Calculations on Sn2Se3Te (P3m1) with rev-vdW-DF2 yield a bulk modulus B of 29 GPa. With r2SCAN+U, we obtain for ZnVAs2O7 (P2_1/c) a modulus of the vanadium nuclear quadrupole coupling e²Qq/h of 4.31 MHz and a highest nuclear quadrupole resonance frequency of vanadium of 0.864 MHz.